Calculated properties

- NbPt2 (Immm), (001) surface: r2SCAN work function 5.2 eV